Computed values

Compound & Symmetry & Functional & Remark & Formation enthalpy [eV per atom] \\
\hline
Ge₄Ta₃Y₂ & P2₁/c, #14 & r2SCAN & - & -0.71 \\
UTa2O7 & Imma & r2SCAN+U & - & -3.31 \\
C₁₀H₁₀Cl₆N₂Os & Ibam, #72 & r2SCAN+rVV10 & - & -0.28 \\
LaPdAs & P-6m2 & r2SCAN & - & -1.38 \\
MgBeHg4Se6 & P3m1 & LDA & doubtful: it includes the strain energy of another functional's geometry & -0.41 \\
CuPbSe₃Tm & Pnma, #62 & r2SCAN & - & -1.18 \\
BiSbSe3 & Pnma & r2SCAN+rVV10 & - & -0.35 \\
Pd2N2F3 & C2/m & r2SCAN+rVV10 & - & -0.77 \\